Simulation summary

Q: What does DFT (r2SCAN) give for Si3P2H6 (I213)?
A: The volume of the conventional unit cell (44 atoms) is 975.0 Å³.

Task: estimate the DFT (r2SCAN) result for Zn$_4$OF$_6$ (P6$_3$mc).
Answer: volume of the conventional unit cell (Z = 2) 227.5 Å³

Task: estimate the DFT (r2SCAN) result for ScMn$_2$GeC (Cmcm).
Answer: volume of the conventional unit cell 275.8 Å³, number of atoms in the cell 20 and volume per atom 13.79 Å³

Q: What does DFT (r2SCAN) give for U2Ru2Sn (P4/mbm)?
A: The volume of the conventional unit cell (10 atoms) is 202.0 Å³.

Q: What does SevenNet-0 (machine-learned potential) give for HfPd$_2$O$_6$ (P-31m)?
A: The volume of the conventional unit cell (Z = 1) is 105.4 Å³.

Q: What does DFT (PBEsol) give for BaScPd$_2$Sb$_2$ (P-3m1)?
A: The volume of the conventional unit cell (6 atoms) is 142.6 Å³.

Q: What does r2SCAN+U give for Na$_2$CoGaO$_4$ (R-3m)?
A: The volume of the conventional unit cell (hexagonal axes) is 233.8 Å³ and the number of atoms in the cell is 24.

Task: estimate the DFT (PBEsol) result for scandium aluminate (I4/mcm).
Answer: volume of the conventional unit cell 186.7 Å³ and number of atoms in the cell 20

Task: estimate the BEEF-vdW result for Ca$_2$Nb$_4$IrPt$_3$ (Amm2) (remark: doubtful: it relaxed to a cell whose proportions differ from the given one's by over 8%).
Answer: volume of the conventional unit cell (Z = 2) 423.7 Å³

Q: What does DFT (PBE) give for hafnium titanate (R-3m)?
A: The volume of the conventional unit cell (hexagonal axes) is 184.4 Å³ and the number of atoms in the cell is 18.

Task: estimate the DFT (r2SCAN) result for ScNiAl$_4$ (Pmma).
Answer: volume of the conventional unit cell 192.4 Å³, number of formula units Z 2 and volume per atom 16.03 Å³

Task: estimate the DFT (PBEsol) result for SnGeS$_4$ (I-4).
Answer: volume of the conventional unit cell 305.2 Å³, number of formula units Z 2 and volume per atom 25.43 Å³

Task: estimate the r2SCAN+U result for AlTi$_2$O$_5$ (Cmcm).
Answer: volume of the conventional unit cell 349.1 Å³ and number of atoms in the cell 32

Task: estimate the DFT (r2SCAN) result for Pr2CuIn (Fm-3m).
Answer: volume of the conventional unit cell (Z = 4) 435.2 Å³

Q: What does DFT (PBE) give for ZnAuGe$_2$ (Pmn2$_1$)?
A: The volume of the conventional unit cell is 152.0 Å³, the number of atoms in the cell is 8 and the volume per atom is 19.00 Å³.

Task: estimate the hybrid DFT (HSE06) result for calcium tungsten oxide (P2/c).
Answer: volume of the conventional unit cell 155.3 Å³, number of atoms in the cell 12 and volume per atom 12.94 Å³

Q: What does r2SCAN+rVV10 give for Rb$_2$Mo$_8$O$_{25}$ (C2/m)?
A: The volume of the conventional unit cell is 1044 Å³ and the number of formula units Z is 2.

Q: What does DFT (r2SCAN) give for RhCu2Al3 (Fmm2)?
A: The volume of the conventional unit cell is 330.7 Å³ and the number of formula units Z is 4.

Task: estimate the DFT (PBEsol) result for InBNSb (R3m).
Answer: volume of the conventional unit cell (hexagonal axes) 205.0 Å³ and number of formula units Z 3

Task: estimate the DFT (r2SCAN) result for Ba$_3$PtO$_4$ (I4/mmm).
Answer: volume of the conventional unit cell 291.2 Å³ and number of formula units Z 2

Task: estimate the DFT (PBEsol) result for LuScSi$_2$ (Amm2).
Answer: volume of the conventional unit cell 148.2 Å³ and number of atoms in the cell 8

Task: estimate the DFT (r2SCAN) result for Ba$_2$Zn$_3$Al (Cm).
Answer: volume of the conventional unit cell 329.6 Å³ and number of atoms in the cell 12

Task: estimate the DFT (r2SCAN) result for MnFeRuSi (F-43m).
Answer: volume of the conventional unit cell 191.5 Å³ and number of atoms in the cell 16

Task: estimate the DFT (r2SCAN) result for BaHI3O9 (P21/c).
Answer: volume of the conventional unit cell (Z = 4) 866.3 Å³

Q: What does r2SCAN+rVV10 give for Mg$_4$STe$_2$Se (Pm)?
A: The volume of the conventional unit cell is 227.9 Å³ and the number of formula units Z is 1.

Task: estimate the DFT (r2SCAN) result for CoIr$_2$Si$_6$ (Immm).
Answer: volume of the conventional unit cell (18 atoms) 256.4 Å³

Task: estimate the DFT (r2SCAN) result for Gd$_2$MgSiO$_6$ (P2$_1$/c).
Answer: volume of the conventional unit cell 210.8 Å³, number of atoms in the cell 20 and volume per atom 10.54 Å³

Task: estimate the DFT (PBEsol) result for Cd$_3$Y$_3$AgCuZn (P-6).
Answer: volume of the conventional unit cell 189.2 Å³ and number of formula units Z 1

Task: estimate the DFT (r2SCAN) result for Ni$_2$Pd$_{13}$ (P-1).
Answer: volume of the conventional unit cell 217.9 Å³ and number of formula units Z 1

Task: estimate the DFT (r2SCAN) result for ScMg2 (P-3m1).
Answer: volume of the conventional unit cell (6 atoms) 141.3 Å³

Task: estimate the r2SCAN+D3(BJ) result for C$_6$Cl$_2$N$_2$S$_4$ (P2$_1$/c).
Answer: volume of the conventional unit cell (Z = 2) 465.6 Å³

Q: What does DFT (r2SCAN) give for La$_2$CoAg (P2/m)?
A: The volume of the conventional unit cell (Z = 1) is 97.45 Å³.